Crystal & Symmetry & Method & Result \\
\hline
monoclinic Au4 In1 Sb3 & Cm, no. 8 & DFT (PBEsol) & cell volume 346.1 Å³; number of atoms in the cell 16 \\
monoclinic Au2 F6 Pt1 & P21/c, no. 14 & r²SCAN+rVV10 & cell volume (Z = 2) 255.6 Å³ \\
tetragonal calcium ferrite (CaFe2O4) & I41/amd, no. 141 & DFT (PBEsol) & cell volume (Z = 4) 329.3 Å³ \\
famatinite (Cu3SbS4) & - & DFT (PBEsol) & cell volume (Z = 2) 303.2 Å³ \\
La4Pd3O8 & I4/mmm & DFT (PBEsol) & cell volume 428.3 Å³; number of atoms in the cell 30 \\
monoclinic Ga1 Mo1 N5 Zr2 & P21/c, no. 14 & r2SCAN meta-GGA & cell volume 879.1 Å³; number of formula units Z 8 \\
monoclinic Hg4 S1 Se3 & Cm, no. 8 & rev-vdW-DF2 & cell volume 854.6 Å³; number of formula units Z 4 \\
triclinic Al3 In2 & P-1, no. 2 & DFT (PBE) & cell volume (5 atoms) 107.6 Å³; volume per atom 21.53 Å³ \\
tetragonal Al1 In1 N2 & P4/mmm, no. 123 & DFT (PBEsol) & cell volume 42.90 Å³; number of atoms in the cell 4 \\
Ge2InSbTe5 & P3m1 & rVV10 & cell volume 283.7 Å³; number of atoms in the cell 9 \\
Ca3Al2N4 & Pnnm & r2SCAN meta-GGA & cell volume (Z = 2) 243.7 Å³ \\
orthorhombic N4 Nb3 Ta1 & Pmm2, no. 25 & MACE-MPA-0 (machine-learned potential) & cell volume 87.82 Å³; number of atoms in the cell 8 \\
rhombohedral Hg3 Mg1 S2 Se2 & R3m, no. 160 & HSE06 hybrid DFT & cell volume (hexagonal axes) 644.6 Å³; number of formula units Z 3; volume per atom 26.86 Å³ \\
orthorhombic Mg1 O6 W2 & Pmn21, no. 31 & r²SCAN+U & cell volume (18 atoms) 208.3 Å³ \\
rhombohedral Cd2 O6 Sn1 Ti1 & R3, no. 146 & DFT (PBEsol) & cell volume (hexagonal axes, 30 atoms) 373.2 Å³ \\
tetragonal Al1 Ge1 Na1 & P4/nmm, no. 129 & PET-OMAD-S (machine-learned potential) & cell volume (Z = 2) 126.4 Å³ \\